DFT results

According to r2SCAN meta-GGA, CuMgLaGe2 (space group I-4m2) has an incompressibility of 78 GPa.
At the PET-OMat-S (machine-learned potential) level, CoNi3Ga4Ge4 (space group I-42m) shows an incompressibility of 106 GPa.
At the r2SCAN+rVV10 level, La5Y3Te8 (space group R-3m) shows an incompressibility of 63 GPa.
At the PET-OMAD-S (machine-learned potential) level, Ge3SiO8 (space group Cmmm) shows an incompressibility of 237 GPa.
At the r2SCAN meta-GGA level, Nb2Pd9Te (space group P4/mmm) shows an incompressibility of 165 GPa.
According to r2SCAN meta-GGA, BiSn2Ba (space group Cm) has an incompressibility of 29 GPa.
According to r2SCAN meta-GGA, Al2Pt2MgLa (space group P-3m1) has an incompressibility of 103 GPa.
At the r2SCAN meta-GGA level, CuCa (space group Cmcm) shows an incompressibility of 40 GPa.
According to r2SCAN+rVV10, MgZnTe2 (space group I-42d) has an incompressibility of 45 GPa.
According to r2SCAN meta-GGA, InAuPdSc (space group F-43m) has an incompressibility of 125 GPa.
According to r2SCAN meta-GGA, ScZrNi4Al2 (space group P-6m2) has an incompressibility of 143 GPa.
At the DFT (PBEsol) level, ScMo5 (space group P4/mmm) shows an incompressibility of 201 GPa.